Simulation summary

formula  space group  case  theory  remark  result
GaZnNi2  Fm-3m  -  r²SCAN  -  bare Drude plasma energy 7.02 eV; lowest plasmon energy 14.48 eV; LSPR quality factor −ε′/ε″ (λ = 633 nm) 0.47; solar absorptivity of the opaque material 38 %; visible transmittance T_vis at a film thickness of 10 nm 43 %; ⟨ε2^inter⟩ (800–2500 nm) 7.6
Ir4NiY2Ge3  P-4m2  -  r²SCAN  -  magnetic moment on the nickel atom 0.35 μ_B
CoCaPN  P4/nmm  -  r²SCAN  -  single-crystal elastic constant C11 250 GPa; single-crystal elastic constant C12 104 GPa; single-crystal elastic constant C13 76.7 GPa; single-crystal elastic constant C33 300 GPa; single-crystal elastic constant C44 78.8 GPa; single-crystal elastic constant C66 121 GPa
BiTe2  P-3m1  -  r²SCAN  -  RMS Fermi velocity vF,rms 10.36 10⁵ m/s; unscreened plasma frequency along a 6.95 eV; plasma frequency ωp along b 6.95 eV; plasma frequency along the c axis 8.16 eV
Al2CuNiRu2  P4mm  neutral Ni antisite on the Al site (Ni_Al) (8-fold site), 24-atom cell, from the pure elements  r²SCAN  -  formation energy E_f 1.77 eV
MgNaCl3  Pnma  -  r²SCAN  -  ρ 2.38 g/cm³; formation energy with respect to competing phases 19 meV/atom; E_coh 3.46 eV atom⁻¹
amorphous Si75Ba25 oxide  -  -  r²SCAN  a learned potential made the glass  static relative permittivity 7.074
Ba2BiInS5  Cmc21  -  PBEsol  -  E_f -1.31 eV atom⁻¹